Simulation summary

formula & symmetry & system & functional & remark & result \\
\hline
Bi2Ge2Se5 & No. 164 & holes in the valence band & HSE06+SOC & - & Seebeck coefficient at 900 K (doping 1e+19 per cm³) 319 μV/K; Seebeck coefficient at 900 K (doping 1e+20 per cm³) 296 μV/K; Seebeck coefficient at 900 K (doping 1e+21 per cm³) 125 μV/K \\
Ba2SrRuS6 & No. 87 & - & MACE-MPA-0 (machine-learned potential) & - & volume 26 Å³/atom \\
Rh5Pt12Ag & No. 12 & - & r2SCAN & - & states at the Fermi level per eV per atom of its element (Rh 4d) 1.61; states at the Fermi level per eV per atom of its element (Pt 5d) 1.02; states at the Fermi level per eV per atom of its element (Ag 4d) 0.21 \\
NdRuAsO & No. 129 & - & HSE06 & - & undoped conductivity over relaxation time (a, 300 K) 230 ×10¹⁸ per Ω m s; undoped conductivity over relaxation time (a, 600 K) 230 ×10¹⁸ per Ω m s; undoped conductivity over relaxation time (a, 900 K) 220 ×10¹⁸ per Ω m s; undoped conductivity over relaxation time (c, 300 K) 2.1 ×10¹⁸ per Ω m s; undoped conductivity over relaxation time (c, 600 K) 2.2 ×10¹⁸ per Ω m s; undoped conductivity over relaxation time (c, 900 K) 2.4 ×10¹⁸ per Ω m s \\
MgFe(CO3)2 & No. 2 & - & GW (G0W0 from r2SCAN) & - & calculated band gap 4.4 eV \\
defect stannite ZnGa2Se4 & No. 121 & T = 300 K & r2SCAN & - & frequency below which heat is carried (50%) 43 cm-1; frequency below which heat is carried (90%) 87 cm-1 \\
BaSiTe3 & No. 2 & - & PBEsol & - & volume 35 Å³/atom \\
Co3IrGa4 & No. 139 & - & r2SCAN & - & nearest neighbours (Co–Ga) 2.48 Å; nearest neighbours (Ir–Ga) 2.56 Å \\
La4N2Te3 & No. 62 & - & r2SCAN+rVV10 and r2SCAN & - & electron Frohlich coupling 1.43; electron polaron binding 45 meV; electron polaron mass 0.96 m_e; hole Frohlich coupling 1.63; hole polaron binding 52 meV; hole polaron mass 0.99 m_e \\
LaBe3As3 & No. 62 & - & r2SCAN & - & states at the Fermi level 0.017 per eV per atom \\
CaZnGe2O6 & No. 15 & - & r2SCAN & - & elastic constant (C11) 104 GPa; elastic constant (C12) 62.8 GPa; elastic constant (C13) 41.3 GPa; elastic constant (C22) 110 GPa; elastic constant (C23) 68.8 GPa; elastic constant (C33) 213 GPa \\
MnS2 & No. 12 & - & r2SCAN+rVV10 & - & electron mass (along b) 0.62 m_e; electron mass (normal to the bc plane) 0.95 m_e; electron mass (along c) 1.6 m_e \\
Pb2Cu3B4O11 & P2/c & - & r2SCAN+U & - & energy above hull 7 meV/atom; density 5.80 g/cm³; formation energy with spin-orbit coupling -1.853 eV/atom \\
Ca4OsN4 & No. 2 & - & r2SCAN & - & formation energy -0.8 eV/atom \\
Ga4SnSb2Te & I-42m & electrons & r2SCAN+SOC & The undoped crystal's own electrons and holes change the coefficient by 10 μV/K or more up to 10¹⁸ per cm³ at 600 K and up to 10¹⁹ at 900 K, and the second set's often at heavier doping and lower temperature too. Those values hang on the gap, and on giving electrons and holes the same relaxation time. r2SCAN usually makes a gap too narrow. HSE06 gives these bands a gap of 0.63 eV & highest power factor over relaxation time (with a coefficient of at least 100 microvolt per K, 300 K) 9.0 ×10¹⁰ W/(m K² s) \\
BaYAgTe2S & No. 63 & T = 300 K & r2SCAN+rVV10 & - & median free path (heat carriers) 30 nm; median speed (heat carriers) 1.9 km/s; median lifetime (heat carriers) 15 ps \\
KF(100) [Fm-3m]/CaSb2O6(10-12) [P-31m] interface & - & - & r2SCAN+rVV10 with HSE06 band edges & - & valence offset (film less substrate) -1.11 eV; conduction offset (film less substrate) 2.49 eV \\
Ti4VFe & No. 12 & - & r2SCAN+SOC & - & orbital moments (spins along b, V) -0.021 μB \\
BiScSe2 & R-3m & - & r2SCAN+rVV10 & - & volume 27 Å³/atom \\
chalcopyrite TlCuS2 & I-42d & - & r2SCAN & - & mean phonon frequency 168 cm-1; Debye temperature of the mean phonon frequency 323 K; widest phonon gap 63 cm-1; zero point energy 31.3 meV/atom; isochoric specific heat at 298 K 0.280 J/(g K) \\
Y3Mg2RhIr2Zn & No. 38 & - & r2SCAN & - & elastic constant (C11) 138 GPa; elastic constant (C12) 86.2 GPa; elastic constant (C13) 90.1 GPa; elastic constant (C22) 149 GPa; elastic constant (C23) 66.8 GPa; elastic constant (C33) 141 GPa \\
CaLaIrGe2 & No. 12 & - & r2SCAN & - & plasma frequency 2.50 eV; rms Fermi velocity 3.34 ×10⁵ m/s; resistivity times mean free path 28.8 ×10⁻¹⁶ Ω m²; lowest plasma frequency 1.31 eV; highest plasma frequency 3.51 eV; resistivity times mean free path along best axis 16.1 ×10⁻¹⁶ Ω m² \\
Sr4RhTaO8 & No. 65 & La_Sr, 4i site at (0, 0.35, 0), under the growth conditions most favorable for the defect & r2SCAN with HSE06 band edges & - & formation energy with Fermi level in mid gap 0.67 eV \\
amorphous In19Ge13Se68 & - & - & r2SCAN+rVV10 & a learned potential made the glass; this method failed its lab check; its conductivities tend to be low & Allen-Feldman thermal conductivity (100 K) 0.146 W/(m K); Allen-Feldman thermal conductivity (150 K) 0.155 W/(m K); Allen-Feldman thermal conductivity (200 K) 0.159 W/(m K); Allen-Feldman thermal conductivity (250 K) 0.161 W/(m K); Allen-Feldman thermal conductivity (400 K) 0.163 W/(m K); Allen-Feldman thermal conductivity (500 K) 0.163 W/(m K) \\
CaCr1.5Al0.5O4 & Pnma & random alloy & r2SCAN+U & - & mean sizes of spin moments in atomic spheres (Cr) 2.42 μB \\
CsAuH3 & I4/mmm & Rb substituting for Cs, 1 in 6 & r2SCAN & - & calculated widest gap near the Fermi level 3.078 eV; calculated gap between filled and empty levels 3.078 eV \\
ZrCu2Hg & No. 225 & - & HSE06 & - & lowest optical phonon at the zone centre (negative if imaginary) 125.5 cm⁻¹ \\
K2PdICl3 & No. 38 & - & r2SCAN+rVV10 & - & calculated band gap 0.9 eV \\
ZrSi2O6 & C2/c & - & r2SCAN & - & formation energy -3.2 eV/atom \\
CaMgF4 & No. 15 & T = 300 K & r2SCAN & - & lattice thermal conductivity (a) 4.9 W/(m K); lattice thermal conductivity (b) 3.5 W/(m K); lattice thermal conductivity (c) 4.8 W/(m K) \\
Y2O2(O2) & P-3m1 & - & HSE06 & - & net magnetic moment 0.0 μB/atom \\
ordered Ba0.5Sr1.5Mg & No. 99 & - & r2SCAN & - & mean Bader basin volume (Ba) 43.0 Å³; mean Bader basin volume (Sr) 35.3 Å³; mean Bader basin volume (Mg) 60.9 Å³ \\